DFT results

When SnGe5N8 (Pm) is calculated with PBEsol, the volume of the conventional unit cell is 181.9 Å³, the number of formula units Z is 1 and the volume per atom is 12.99 Å³.
When Rb2Na3InO4 (Pnnm) is calculated with r²SCAN, the cell volume (Z = 4) is 698.0 Å³ and the volume per atom is 17.45 Å³.
When IrRuLaAsP (Imm2) is calculated with PET-MAD-S 1.6 (machine-learned potential), the unit cell volume (Z = 2) is 187.8 Å³.
We ran r²SCAN on BeCu2GeSe4 (Amm2) and found that its cell volume (Z = 2) is 326.1 Å³.
We ran r2SCAN+rVV10 on BaCa2F (Fd-3m) and found that its unit cell volume is 1221 Å³ and its number of atoms in the cell is 32.
We ran r2SCAN-L on Ni2TiMg (Fm-3m) and found that its unit cell volume (Z = 4) is 214.6 Å³ and its volume per atom is 13.42 Å³.
When purple plague (AuAl2) (Fm-3m) is calculated with PET-OMAD-S (machine-learned potential), the unit cell volume is 216.5 Å³ and the number of formula units Z is 4.
We ran optB86b-vdW on GaAlY6N2 (Fm-3m) and found that its unit-cell volume is 846.7 Å³, its number of atoms in the cell is 40 and its volume per atom is 21.17 Å³.